First-principles data

We ran r2SCAN+rVV10 on Ac4SbTe7 in P-4m2, tetragonal and found that its unit cell volume (12 atoms) is 410.5 Å³.
We ran r²SCAN on Li2PtAl in F-43m, cubic and found that its cell volume V (Z = 4) is 217.3 Å³.
When ZrTiSi4 in F222 is calculated with GGA-PBEsol, the unit cell volume is 361.8 Å³ and the number of formula units Z is 4.
When RuRh4Al5 in P4/mmm, tetragonal is calculated with MS0, the conventional cell volume is 131.4 Å³, the number of formula units Z is 1 and the volume per atom is 13.14 Å³.